C15H18O3S [P2_1] | r²SCAN | r2SCAN Eg w/o SOC 4.02 eV
YAgSnS3 [Pnma] | r²SCAN | r2SCAN Eg w/o SOC 1.62 eV
LaMgReO6 [P312] | r²SCAN | r2SCAN Eg w/o SOC 2.44 eV
Rb2Ag2TiSe4 [C222] | r²SCAN | r2SCAN Eg w/o SOC 1.58 eV